Computed values

SrTiO3 (space group P4mm, #99), Al dopant on a Ti site by r2SCAN with HSE06 band edges (remark: By its imaginary polar vibration the perfect crystal would distort at 0 K, and these numbers are for the undistorted form) => transition level below conduction band (+1/-1) 2.95 eV
BaSi2O5 (space group C2/c), interstitial O by r2SCAN with HSE06 band edges => transition level below conduction band (+2/+1) 6.35 eV, transition level above valence band (+1/0) 1.39 eV, transition level below conduction band (+1/0) 5.18 eV, transition level above valence band (0/-1) 2.99 eV, transition level below conduction band (0/-1) 3.58 eV